## Nd4PdO7 (P-1)
HSE06 results
remark: 4f levels left out
calculated smallest direct band-gap energy Eg,dir: 2.77 eV

## NaPuCl4 (P4/mmm)
r²SCAN+rVV10 results
magnitude of ms(Pu) with SOC: 4.65 Bohr magnetons
net spin magnetic moment including spin–orbit interaction: 4.88 μB per formula unit

## Mg2PdAl (P63/mmc)
r²SCAN results
enthalpy of formation: -0.5 eV/atom

## (11-20)-oriented Ga2BP3 surface (P3m1), 5.4 Å thick
HSE06 results
calculated direct band gap: 0.708 eV

## Ag6Ga5 (C2/m)
r²SCAN results
reflectance at a wavelength of 450 nm: 79 %
reflectance at a wavelength of 550 nm: 81 %
reflectance at a wavelength of 633 nm: 81 %
reflectance at a wavelength of 650 nm: 81 %

## keutschite (AgCu2AsS4), conduction electrons
HSE06 with spin–orbit coupling results
maximum S²σ/τ at 300 K: 6.5 ×10¹⁰ W/(m K² s)
maximum S²σ/τ at 600 K: 18 ×10¹⁰ W/(m K² s)
maximum S²σ/τ at 900 K: 29 ×10¹⁰ W/(m K² s)

## calcium silicofluoride (R-3)
optPBE-vdW results
volume per atom: 13 Å3/atom

## Fr4HBr3 (Cmmm)
HSE06 results
calculated band gap: 3.8 eV

## LaAlO3/LaGaO3 heterojunction, coherently strained to (001)-oriented LaGaO3
a dielectric-dependent hybrid with spin–orbit coupling results
remark: this method failed a lab check: barrier for electrons
conduction band offset of the second layer with respect to the first layer: 0.286 eV

## Li2AgSn2 (I41/amd), electrons
r²SCAN with spin–orbit coupling results
remark: The undoped crystal's own electrons and holes change the coefficient by 10 μV/K or more up to 10²¹ per cm³ at 300 K, up to 10²¹ at 600 K and up to 10²¹ at 900 K, and the second set's often at heavier doping and lower temperature too. Those values, of which some even have their sign reversed, hang on the overlap, and on giving electrons and holes the same relaxation time. r2SCAN can close a real gap
thermopower at 600 K for a doping level of 1e+18 cm⁻³: 10 uV/K
thermopower at 600 K for a doping level of 1e+19 cm⁻³: 10 uV/K
thermopower at 600 K for a doping level of 1e+20 cm⁻³: 10 uV/K
thermopower at 600 K for a doping level of 1e+21 cm⁻³: 10 uV/K

## Fr2NaAl3F12 (R-3m)
r²SCAN results
principal EFG component Vzz at the Al site: -2.81 ×10²¹ V/m²
EFG asymmetry (Al): 0.07
magnitude of the Al quadrupole coupling constant: 9.97 MHz
highest-frequency Al NQR line: 2.99 MHz

## MgB16N16 (R3m)
r²SCAN results
magnetic moment: 0.0 Bohr magnetons per atom